DFT results

At the r2SCAN+rVV10 with HSE06 band edges level, the Ag2GeS3(100)/monoclinic hafnium oxide (11-1) heterointerface shows a valence-band edge of Ag2GeS3 above that of HfO2 of 2.21 eV and a conduction-band edge of Ag2GeS3 above that of HfO2 of -1.84 eV.
At the r2SCAN+rVV10 with HSE06 band edges level, a tellurium vacancy in GeAs2Te4 in R-3m, no. 166 (6c position, (x, y, z) = (0, 0, 0.13)) (remark: further charges may be stable) shows a zero-phonon transition energy for electron capture by the q = +1 defect of 0.24 eV, a reorganisation energy λ for electron capture by a centre of charge +1 of 0.14 eV, a ⟨ħω⟩ (e⁻ capture, initial q = +1) of 15 meV and a classical ΔEb for nonradiative electron capture at charge +1 of 0.02 eV.
At the r2SCAN + spin-orbit coupling level, holes in MoWS4 in Cmm2, no. 35 (remark: The undoped crystal's own electrons and holes change the coefficient by 10 μV/K or more up to 10¹⁸ per cm³ at 900 K, and the second set's often at heavier doping and lower temperature too. Those values hang on the gap, and on giving electrons and holes the same relaxation time. r2SCAN usually makes a gap too narrow. HSE06 gives these bands a gap of 1.49 eV) shows a peak thermoelectric power factor per relaxation time at 300 K of 3.7 ×10¹⁰ W/(m K² s), a peak thermoelectric power factor per relaxation time at 600 K of 10 ×10¹⁰ W/(m K² s) and a peak thermoelectric power factor per relaxation time at 900 K of 23 ×10¹⁰ W/(m K² s).
At the r2SCAN level, δ-InNi in Pm-3m, no. 221 shows a L* value of 74, a colour parameter a* of -7, a CIELAB b* (+ yellow, − blue) of 15 and a C* (CIELAB color) of 16.
At the PBEsol+DMFT at 600 K with J = 0.1 eV and a fixed double counting, paramagnetic level, Mg13Rh(CN2)14 in P-3m1 (j: 0.1, double counting: fixed, bands: pbesol, kelvin: 600) shows a paramagnetic DMFT band gap of 0.0 eV, a DMFT mass enhancement of 1.78, a DMFT Sommerfeld coefficient Cel/T per formula unit of 36.2 mJ/(mol K²), a max. long-lived local moment mz (DMFT, PM phase) of 0.44 Bohr magnetons and a highest DMFT-calculated instantaneous local moment along the quantization axis of 1.12 Bohr magnetons.
At the r2SCAN+U level, SnMnRb2O4 in I-4, no. 82 shows an in-plane (ab) electron effective mass of 0.42 m₀ and an electron effective mass along c of 0.39 m₀.
According to r2SCAN+rVV10, RbFrH2Cl4 in I422, no. 97 has a minimum hydrogen–chlorine bond distance d_min of 1.56 angstrom, a minimum francium–chlorine bond distance d_min of 3.50 angstrom and a minimum rubidium–chlorine bond distance d_min of 3.50 angstrom.
According to r2SCAN, Sr2Bi2O7 in Imma has a one-dimensional rms displacement of Sr atoms at 298 K of 0.098 angstrom, a one-dimensional rms displacement of Bi atoms at 298 K of 0.060 angstrom and a one-dimensional rms displacement of O atoms at 298 K of 0.096 angstrom.
According to r2SCAN, rocksalt lead telluride has a lattice parameter along the a axis of 6.535 angstrom, a mass per unit volume of 7.969 g/cm3, an average nearest-neighbor distance of 3.267 angstrom, a shortest Pb nearest-neighbour distance of 3.267 angstrom and a longest Pb–neighbour distance in the first coordination sphere of 3.267 angstrom. Experiment gives it a = 6.452 Å (cubic, 298 K) and a density of 8.164 g/cm³ (cubic, 298 K).
At the r2SCAN level, GaIr3Y2 in P63/mmc, no. 194 shows a volume per atom of 17.8 Å³/atom.
At the r2SCAN+rVV10 level, InOF-1 (C16H8In2O10) shows a C 2p orbital occupancy per atom of 2.6, a centroid of the occupied C 2p PDOS (E_VBM = 0) of -4.67 eV, an O 2p orbital occupancy per atom of 4.7 and a centroid of the occupied O 2p PDOS (E_VBM = 0) of -3.24 eV.
According to r2SCAN, NbPd5As in P4/mmm has a logarithmic derivative of the magnetic moment with respect to volume of 4.27 and a K of 172 GPa.